First-principles data

GGA-PBE run on alpha-NiS finished: unit cell volume = 53.48 Å³, number of formula units Z = 2, volume per atom = 13.37 Å³